Computed values

compound & space group & theory & remark & result \\
\hline
La2CuGaO6 & P21/c & r2SCAN & - & unit cell volume (Z = 2) 235.2 Å³ \\
K2AcBiTe4 & P2/m & r2SCAN+rVV10 & - & conventional cell volume (8 atoms) 309.4 Å³ \\
K2CuPt2O6 & #12 & r2SCAN+U & - & volume of the unit cell 305.1 Å³; number of formula units Z 2 \\
ScCu2InO4 & #12 & LDA & - & volume of the conventional unit cell 206.0 Å³; number of formula units Z 2 \\
CdZnSSe & Pm & PBEsol & - & cell volume 187.7 Å³; number of atoms in the cell 8; volume per atom 23.46 Å³ \\
Y4CNS2 & #10 & PET-OMat-S (machine-learned potential) & - & unit cell volume 146.6 Å³; number of atoms in the cell 8 \\
SrMnO3 & Pm-3m & r2SCAN & - & volume of the conventional unit cell 54.50 Å³; number of formula units Z 1 \\
CsAu & #225 & LC-ωPBE & - & cell volume (8 atoms) 411.7 Å³; volume per atom 51.47 Å³ \\
CuInGeSe4 & #82 & r2SCAN+rVV10 & - & unit-cell volume (14 atoms) 351.5 Å³; volume per atom 25.11 Å³ \\
ZnCd5S2SeTe3 & #8 & r2SCAN & - & unit-cell volume (Z = 2) 709.8 Å³; volume per atom 29.58 Å³ \\
In2Ti2Ta2N3 & #166 & r2SCAN & - & unit cell volume (hexagonal axes, 27 atoms) 366.7 Å³ \\
Sc2GeTe4 & #12 & PBEsol & - & cell volume 400.7 Å³; number of atoms in the cell 14 \\
Ag2BiSbO6 & R3 & MACE-MPA-0 (machine-learned potential) & doubtful: it relaxed to a cell whose proportions differ from the given one's by over 8% & volume of the unit cell (hexagonal axes) 446.5 Å³; number of atoms in the cell 30 \\
LaNiBi & #216 & PBEsol & - & unit cell volume 291.2 Å³; number of atoms in the cell 12 \\
Ti8PbGe3 & #44 & PBEsol & - & unit cell volume 385.0 Å³; number of atoms in the cell 24 \\
LaAg3 & Cmcm & r2SCAN & - & volume of the unit cell 361.3 Å³; number of formula units Z 4 \\
La4Hf3O12 & R-3 & HSE06 & - & volume of the conventional unit cell (hexagonal axes, 57 atoms) 770.7 Å³ \\
TaPt3 & #221 & PBEsol & - & conventional cell volume 61.71 Å³; number of atoms in the cell 4 \\
Ba2NiNbO6 & R3m & r2SCAN+U & - & unit-cell volume (hexagonal axes, Z = 24) 3192 Å³ \\
BaGa2B2O7 & R32 & PBEsol & - & volume of the unit cell (hexagonal axes, 36 atoms) 560.0 Å³; volume per atom 15.56 Å³ \\
rock-salt DyS & - & r2SCAN & - & volume of the unit cell 166.7 Å³; number of formula units Z 4; volume per atom 20.84 Å³ \\
rhombohedral Zn2GeO4 & - & HSE06 & - & conventional cell volume (hexagonal axes) 1691 Å³; number of formula units Z 18 \\
In2PSb & P-4m2 & r2SCAN & - & unit-cell volume 120.9 Å³; number of formula units Z 1; volume per atom 30.23 Å³ \\
rock-salt MgSe & Fm-3m & PET-OMat-S (machine-learned potential) & - & cell volume V 167.0 Å³; number of atoms in the cell 8; volume per atom 20.88 Å³ \\
cubic perovskite CsMgF3 & - & r2SCAN+rVV10 & - & cell volume 72.55 Å³; number of atoms in the cell 5 \\
Ba9SrTi10O30 & #75 & RPBE & - & unit cell volume 704.5 Å³; number of formula units Z 1; volume per atom 14.09 Å³ \\
KLiZnS2 & #119 & r2SCAN & - & cell volume 205.1 Å³; number of formula units Z 2 \\
Nb2Cr3Co & R-3m & HSE06 & doubtful: the cells may be in different spin or electronic states, so their differences needn't come from the stated change & volume of the unit cell (hexagonal axes) 236.8 Å³; number of atoms in the cell 18 \\
Na3TlCl6 & #163 & r2SCAN+rVV10 & - & unit cell volume 507.4 Å³; number of atoms in the cell 20 \\
ZrS3 & #11 & PET-OMat-S+D3(BJ) (machine-learned potential) & - & unit cell volume 161.1 Å³; number of atoms in the cell 8 \\
Ga3F8 & C2/c & PBE0 & - & unit-cell volume (Z = 8) 1109 Å³ \\
Zn4S2SeTe & #99 & SCAN & - & unit cell volume (8 atoms) 158.1 Å³ \\